Compound	Symmetry	Case	Method	Result
hexagonal NbN(10-10) on L12 NbRh3(100)	-	-	r2SCAN+rVV10	work of separation 3.42 J m-2; d_min (film–substrate) 2.03 Å; contact potential difference 0.77 eV
cubic In2Ge2O7	-	-	r²SCAN	lattice thermal conductivity along the a axis at 300 K from the Boltzmann transport equation with r2SCAN 2.54 W/(m·K); κ_ph(300 K) parallel to b from the Peierls–Boltzmann equation at the r²SCAN level 2.54 W/(m·K); phonon thermal conductivity along the c axis at 300 K from r2SCAN Boltzmann transport calculations 2.54 W/(m·K); Λ at κ_cum/κ_L = 0.5 (r2SCAN phonon BTE, 300 K) 4.3 nm; average lattice thermal conductivity κ_L at 300 K without isotope scattering (Boltzmann transport equation, r2SCAN) 2.55 W/(m·K); Γ_4ph/Γ_total of heat-carrying phonons at 300 K (r2SCAN, BTE) 22.4 %
Ga5As4P	P-4m2	-	r2SCAN+rVV10	E_form -0.45 eV/atom
LaV2O6(IO3)	Pbcm	Zr on La's site	r2SCAN with HSE06 band edges	ZPL for capture of a valence-band hole (initial charge state 0) 2.89 eV; Franck–Condon relaxation energy on hole trapping by the 0 charge state 0.60 eV; mean phonon energy E_ph for capture of a hole by the 0 charge state 77 meV; HR factor S, lower limit (h⁺ capture, charge state 0) 7.7; classical activation barrier to radiationless hole capture at a centre of charge 0 2.19 eV; luminescence band maximum for radiative capture of a hole by the defect with charge 0 2.29 eV
NiPaF6	Fm-3m	-	r2SCAN+U	electron DOS effective mass 45 m_0; CB effective density of states at 300 K 7.5e+21 per cm³; CB1–CB2 separation within the CBM spin channel 0.00 eV; absolute energy difference between the majority- and minority-spin conduction band edges 0.24 eV; m_h* (DOS) 34 m_0; VB effective density of states at 300 K 4.9e+21 per cm³
rubidium silver sulfide RbAg3S2	C2/m, #12	-	r²SCAN	single-axis rms displacement u_rms (Rb, 298 K) 0.157 Å; single-axis rms displacement u_rms (Ag, 298 K) 0.172 Å; single-axis rms displacement u_rms (S, 298 K) 0.138 Å
TaFeAs	F-43m	-	r²SCAN	E_hull 53 meV atom⁻¹; cohesive energy per atom 5.53 eV/atom; mass density 11.43 g/cm³; DFT+SOC formation energy -0.367 eV/atom
ordered GaP0.75As0.25	P3m1, #156	-	GGA-PBEsol	lowest zone-center optical phonon frequency (negative if imaginary) 54.53 1/cm
barium dysprosium copper telluride BaDyCuTe3	Cmcm, #63	-	r2SCAN+rVV10	avg. Bader vol. (Ba) 28.0 Å3; avg. Bader vol. (Dy) 17.3 Å3; avg. Bader vol. (Cu) 16.2 Å3; avg. Bader vol. (Te) 40.9 Å3
chalcopyrite AgAlS2	I-42d	Si on Al's site, in the growth that favours it most	r2SCAN with HSE06 band edges	E_f(q = +1, E_F = E_VBM) -0.99 eV; E_f(q = -1, E_F = E_VBM) 4.58 eV
intermetallic Cu5Zn	Amm2, #38	-	r²SCAN	avg. Bader vol. (Cu) 11.8 Å3; avg. Bader vol. (Zn) 11.7 Å3
Nb8Co2PdSb4	I-42m	-	r²SCAN	calculated energy gap 0.00 eV
Hg3ZnS2Te2	Pmm2	+1.2% biaxial strain in the (001) plane	Stillinger-Weber (force field)	lowest zone-center optical phonon frequency (negative if imaginary) 41.17 1/cm
Pd(NO3)2	P21/c, #14	Vac_Pd defect, in equilibrium with the phases into which the crystal would decompose	r2SCAN+rVV10 with HSE06 band edges	energy of defect formation with the Fermi level at the gap centre 1.14 eV
scandium indium sulfide ScInS3	Cmc21, #36	-	optB86b-vdW	interlayer sliding barrier 3.62 meV/Å^2; interlayer sliding barrier (at the harder gap if there are two) 3.62 meV/Å^2
(01-12)-oriented KIn3Cr2O8(OH)6 surface	R-3m, #166	outermost layer 2 O, subsurface 2 H, KIn, 2 H, 2 O, O, 2 O, O and CrH, from the bulk band edges	HSE	surface ionization potential 8.56 eV